{"formula": "orthorhombic Sr₂Bi₂O₅", "sg": "Pnma", "case": "neutral vacancy on the O sublattice, O-rich growth conditions, 4c site at fractional coordinates (0.26, 0.25, 0.63)", "xc": "r2SCAN", "unrelaxed formation energy [eV]": 3.44, "change of net moment [μB]": 0.0}